Simulation summary

triclinic CuAuCdGeS3Te (#1)
functional: HSE06
remark: doubtful: two programs disagree under PBEsol
calculated minimum direct energy gap: 0.956 eV

InGa4P2As3 (R3m), at 4 GPa
functional: DD-r²SCANH
calculated minimum direct energy gap: 1.784 eV

monoclinic MoSSe (#8), +2.25% biaxial strain in the (100) plane, other dimensions held
functional: HISS+SOC
calculated minimum direct energy gap: 1.548 eV

tetragonal Ga2AlAs3 (#119), +2% biaxial strain in the (001) plane, other dimensions held
functional: r2SCAN
calculated minimum direct energy gap: 1.015 eV